intermetallic Ca2IrZn6 in P-3m1, No. 164 by r2SCAN -> shear modulus 27.5 GPa, modulus of elasticity in tension 73.5 GPa, lateral contraction ratio ν 0.34, density ρ 6.91 g/cm3, bulk modulus of elasticity 75.5 GPa, elastic anisotropy (universal index) 2.7
cubic perovskite BaCeO3 by HSE06 -> computed direct band gap 4.54 eV, density ρ 6.24 g/cm3, energy relative to the most stable decomposition products 44 meV atom⁻¹ [observed: BaCeO3 (perovskite, Pnma): band gap 3.2 eV; BaCeO3 (tetragonal): density 6.363 g/cm³]
Hf2ON2 in P1, No. 1, point defect V_O, 1a site at x = 0.56, y = 0.03, z = 0.78, growth conditions giving the lowest defect formation energy by r2SCAN with HSE06 band edges (remark: further charges may be stable) -> energy of formation for net charge +2 with the electron chemical potential at the VBM -1.60 eV, energy of formation for net charge +1 with the electron chemical potential at the VBM 0.03 eV, energy of formation for net charge 0 with the electron chemical potential at the VBM 2.15 eV
Sr2Y2NaAgSe6 in Amm2, No. 38 by HSE06 -> lowest zone-center optical phonon frequency (negative if imaginary) 28.92 cm-1
intermetallic EuCdBi2 in I4/mmm, No. 139 by r2SCAN+rVV10 -> computed E_g^SOC 0.00 eV
Fe2GaCl8 (iron gallium chloride) in Cm, No. 8 by r2SCAN+U+rVV10 -> N_v at 300 K 4.3e+20 cm⁻³, energy offset ΔE to the next same-spin valence band 0.77 eV, separation of the valence-band edges of the two spin channels 0.52 eV
C2H8CdN4O8Re2S2 in P-1, No. 2 by r2SCAN+rVV10 -> electron effective mass at 7° from [10−1] 8.5 m0, electron effective mass at 13° from [1−10] 30 m0
La2Ta2C3 (lanthanum tantalum carbide) in C2/m, No. 12 by r2SCAN -> DOS within ~0.2 eV of E_F 0.586 states/eV per atom
rhombohedral AgBiSe2 in R-3m, (10-17) surface by r2SCAN+rVV10 -> surface formation energy 0.6 J m-2
intermetallic BaCaMg in I4/mmm, No. 139 by r2SCAN (remark: the magnetic order is undecided) -> maximum local moment m_max 0.09 Bohr magnetons, μ_0M_s 0.04 T, unsigned degree of spin polarisation at E_F 7 %
La3In2Ga3O12 in Ia-3d, at 600 K by r2SCAN -> κ_L 3.8 W m⁻¹ K⁻¹, lattice contribution to thermal conductivity in the isotopically pure limit 4.0 W m⁻¹ K⁻¹, phonon thermal conductivity κ_ph in grains of size 100 nm 2.6 W m⁻¹ K⁻¹, lattice thermal diffusivity 1.3 mm²/s, volumetric heat capacity at constant volume 2.85 MJ/(m³ K), C_v-weighted anharmonic phonon linewidth as % of frequency 3.4
MgCo2B6 (magnesium cobalt boride) in Immm, No. 71 by r2SCAN -> magnitude of the Co quadrupole coupling constant 26.8 MHz, highest nuclear quadrupole resonance frequency of cobalt 5.19 MHz